First-principles data

r2SCAN+rVV10 predicts that Br1 Mg1 Sb1 Se2 (C2/m, #12) has a field gradient Vzz (Sb) of -19.0 ×10²¹ V/m², a field gradient's asymmetry (Sb) of 0.04, a quadrupole coupling size (Sb) of 250 MHz, a highest NQR line (Sb) of 75.0 MHz, a field gradient Vzz (Br) of -10.3 ×10²¹ V/m² and a field gradient's asymmetry (Br) of 0.49.